Simulation summary

Compound  Symmetry  Case  Functional  Remark  Result
orthorhombic OsRhPtNi  Pmmm, no. 47  biaxially strained by +2.4% in the (010) plane  r²SCAN  -  volume 14 Å³/atom
monoclinic TlAgZn7Be7S16  Cm, no. 8  -  r²SCANh  -  calculated bandgap 1.6 eV
tetragonal SmTe2 (samarium ditelluride)  P4/nmm, no. 129  -  r²SCAN + SOC  The undoped crystal's own electrons and holes change the coefficient by 10 μV/K or more up to 10²⁰ per cm³ at 300 K, up to 10²¹ at 600 K and up to 10²¹ at 900 K, and the second set's often at heavier doping and lower temperature too. Those values hang on the overlap, and on giving electrons and holes the same relaxation time. r2SCAN can close a real gap  undoped Seebeck coefficient at 300 K 1 μV K⁻¹; undoped Seebeck coefficient at 600 K 2 μV K⁻¹; undoped Seebeck coefficient at 900 K 2 μV K⁻¹
orthorhombic MgNb2O6 (magnesium niobate)  Pbcn, no. 60  -  r²SCAN  -  mean on-site force constant Φ_ii of Mg 142 N/m; mean on-site force constant Φ_ii of Nb 531 N/m; mean on-site force constant Φ_ii of O 234 N/m
cubic NpIn3  Pm-3m, no. 221  -  r²SCAN  -  principal component of the electric field gradient at the indium site 13.5 ×10²¹ V/m²; EFG asymmetry parameter η at the In site 0.18; magnitude of the In quadrupole coupling constant 251 MHz; highest zero-field quadrupole resonance frequency of the In nuclei 41.7 MHz
monoclinic TlNpSe2F  P21/m, no. 11  237Np Mössbauer resonance  r²SCAN+rVV10  -  Np isomer shift relative to NpAl2 -3 mm/s
tetragonal Y4Ag3Sn  I4/mmm, no. 139  -  r²SCAN  -  Y 4d orbital occupancy per atom 2.1; centroid of the occupied Y 4d PDOS (E_F = 0) -2.05 eV; Ag 4d orbital occupancy per atom 9.7; centroid of the occupied Ag 4d PDOS (E_F = 0) -5.20 eV; Sn 5s orbital occupancy per atom 1.4; centroid of the occupied Sn 5s PDOS (E_F = 0) -7.80 eV
Rb2ScGaBr6  R-3  -  r²SCAN+rVV10  -  m_h (∥ ab) 0.99 m0; m_h* along c 1.1 m0
tetragonal TaPt6Sn  P4/mmm, no. 123  biaxially strained by -4.5% in the (001) plane  r²SCAN  -  relative change in the (001) interplanar spacing 5.301 %
rhombohedral Li3Y3HfS8  R-3m, no. 166  -  r²SCAN  -  minimum Hf–S interatomic distance 2.57 Å; minimum Li–S interatomic distance 2.70 Å; minimum Y–S interatomic distance 2.71 Å
monoclinic HgZn2Te3  Cc, no. 9  -  r²SCAN+rVV10  -  compression modulus 49 GPa
monoclinic K3Ca2UO6  C2/m, no. 12  -  HSE06  -  magnitude of the largest U magnetic moment within atomic spheres 0.89 Bohr magnetons
baddeleyite-type hafnium oxide  -  defect pair of W on the Hf site and C on the O site  HSE06  the host may rearrange around C_O–W_Hf(+7); C_O–W_Hf(+7) may not be converged; C_O–W_Hf(+5) has rearranged away from the named sites; C_O–W_Hf can rearrange into a lower defect  (7+/5+) level relative to the valence band maximum 1.52 eV; (7+/5+) level's depth below the conduction band minimum 4.16 eV
monoclinic CaAl4O7 (calcium dialuminate)  C2/c, no. 15  holes in the valence band  r²SCAN + SOC  -  maximum S²σ/τ at 300 K 13 ×10¹⁰ W/(m K² s); maximum S²σ/τ at 600 K 19 ×10¹⁰ W/(m K² s); maximum S²σ/τ at 900 K 21 ×10¹⁰ W/(m K² s)
monoclinic Hg3AsCl3  Pm, no. 6  -  r²SCAN  -  mass per unit volume 6.219 g/cm^3; mean nearest-neighbour (NN) spacing 2.548 Å; cell parameter a 6.693 Å; lattice parameter b 4.598 Å; c-axis lattice parameter 6.979 Å; ∠(a, c) of the conventional cell 103.3 deg
cubic CaSn3Te4  Pm-3m, no. 221  -  r²SCAN+rVV10  -  net magnetic moment μ 0.0 μB per atom
rhombohedral Ta2Al3Ti2  R-3m, no. 166  -  rVV10  -  elastic stiffness constant C33 256.9 GPa; elastic stiffness constant C44 38.64 GPa; ν_H 0.398; aggregate compressional wave velocity V_P 4.731 km s⁻¹; transverse elastic wave velocity in the polycrystal 1.950 km s⁻¹; θ_D from elastic constants 256.9 K
tetragonal Ba2SrCaPd  P4/mmm, no. 123  -  r²SCAN  -  calculated bandgap 0.0 eV
rhombohedral CsBiBe2Cl8  R-3, no. 148  -  r²SCAN+rVV10  -  in-plane electron effective mass m*_ab 3.3 m0; conduction-band effective mass along c 7.4 m0
orthorhombic CdSbS2Cl  Pnma, no. 62  F on the S site, 4c position, (x, y, z) = (0.05, 0.25, 0.61), growth chemical potentials minimizing the defect's E_form  r²SCAN with HSE06 band edges  further charges may be stable  formation energy (E_F = E_g/2) 0.36 eV
monoclinic FeNi2Te4  C2/m, no. 12  biaxially strained by +2% in the (001) plane  CHGNet 0.3.0 (machine-learned potential)  -  lowest zone-center optical phonon frequency (negative if imaginary) 37.43 cm-1
rhombohedral RbNa2BiI6  R3, no. 146  -  r²SCAN+rVV10  -  occupied I 5p band center relative to the valence band maximum -0.96 eV
monoclinic BeCdHgTe3  Cm, no. 8  (010)-oriented surface, t_film = 8.7 Å  HSE06  -  surface electron affinity 3.5 eV
CdxAg1−xS (x = 0.875)  P63mc, no. 186  randomly mixed alloy  r²SCAN+rVV10  -  formation energy from the elements -0.6 eV/atom